DFT results

Calculations on Ti<sub>3</sub>TaGa<sub>2</sub>C<sub>2</sub> (No. 156) with DFT-r2SCAN yield an energy above the ground-state hull of 8 meV per atom, a cohesive energy of 6.17 eV/atom, a density of states at the Fermi level of 0.37 per eV per atom, an unenhanced Sommerfeld coefficient γ of 6.96 mJ/(mol K²), a density ρ of 7.39 g cm⁻³ and a formation energy E<sub>f</sub> calculated with spin–orbit coupling (SOC) of -0.809 eV/atom.